DFT results

With r²SCAN, we obtain for monoclinic InTaO₄ a magnetic moment of 0.00 μB per formula unit. Calculations on TbTe (space group Fm-3m) with r²SCAN (remark: 4f moments left out) yield a magnetic moment per formula unit of 0.00 μB.